When CoTe (I4/m, no. 87) is calculated with r2SCAN+SOC, the N(E) within ~0.2 eV of E_F is 0.730 states/eV per atom.

We ran r2SCAN on FeCrTeO6 (P4_2nm, no. 102) and found that its density is 5.78 g/cc, its energy relative to competing phases is 0 meV per atom and its atomisation energy per atom is 4.71 eV atom⁻¹.

We ran r2SCAN on Sc4NiSi8 (Pmm2, no. 25) and found that its formation energy per atom is -0.58 eV atom⁻¹.

We ran r2SCAN+rVV10 on RbLaMgTe3 (Cmcm, no. 63) and found that its E_above_hull is 16 meV per atom, its atomisation energy per atom is 3.89 eV atom⁻¹, its density is 4.62 g/cc and its formation energy per atom including spin-orbit coupling is -1.483 eV atom⁻¹.

We ran PBEsol+DMFT on Ni12CrGe5 (P-62m, no. 189) (dopants on mutually distant sites) and found that its max. long-lived d moment (PM state) is 3.673 Bohr magnetons and its max. instantaneous d moment is 3.883 Bohr magnetons.

We ran r2SCAN on Nb3GeC2 (P6_3/mmc, no. 194) and found that its ħω_p is 4.49 eV, its rms band velocity at the Fermi level is 4.71 ×10⁵ m/s, its ρ_0 × λ is 12.6 ×10⁻¹⁶ Ω m², its smallest intraband plasma frequency is 4.09 eV, its max. plasma freq. is 4.68 eV and its ρ × λ (best axis) is 11.5 ×10⁻¹⁶ Ω m².

When C5H5O2N3 (P2_1/m, no. 11) is calculated with r2SCAN+rVV10, the electric field gradient V_zz at O is -13.4 ×10²¹ V/m², the η of the EFG at O is 0.29, the magnitude of C_Q(O) is 8.31 MHz and the highest NQR transition frequency for O is 2.45 MHz.

When Cr3Sn (Pm-3n, no. 223) is calculated with SOGGA, the cell volume per atom is 13.2 Å³/atom.

When HgMg2S2Se (R3m) is calculated with PET-OMAD-S+D3(BJ) (machine-learned potential), the Voigt–Reuss–Hill shear modulus is 14.36 GPa, the VRH Young's modulus is 39.72 GPa, the c11 is 78.32 GPa, the c12 is 52.12 GPa, the c13 is 43.27 GPa and the c33 is 76.47 GPa.

When CsRb2NpF6 (C2/m) is calculated with r2SCAN, the average electron effective mass is 0.54 mₑ.

When ZrPd6Ag (P4/mmm, no. 123) is calculated with r2SCAN, the interband ε_2 averaged over 800–2500 nm is 23.

When LaAlF6 (Fm-3m, no. 225) is calculated with HSE06, the lattice constant a is 8.279 Å, the density is 3.276 g/cc and the mean NN distance is 1.875 Å.

When BaSr14La (P4/mmm, no. 123) is calculated with r2SCAN, the J_s is 0.010 T and the spin polarisation at the Fermi level is 19 %.

We ran r2SCAN on Ag2CdSiS2Se2 (C2, no. 5) (+1.6% (001) biaxial strain, out-of-plane dimension fixed) and found that its optical absorption threshold at 10 per micron is 2.701 eV, its R at 589 nm is 22.67 %, its index of refraction at 589 nm is 2.802, its imaginary refractive index (589 nm) is 0.193, its index of refraction at 193 nm is 2.169 and its imaginary refractive index (193 nm) is 1.484.

We ran r2SCAN+U on corundum-type Co4Nb2O9 and found that its net magnetic moment μ is 0.00 μ_B/atom.

We ran PBEsol on MoTi2C (Cmcm, no. 63) and found that its cell volume per atom is 12.8 Å³/atom.